DFT results

1. TaMoS3Te (space group P3m1): rVV10 average volume per atom 21.1 Å³ per atom
2. Pt2VNb (space group Cmmm, #65): r2SCAN average volume per atom 15.3 Å³ per atom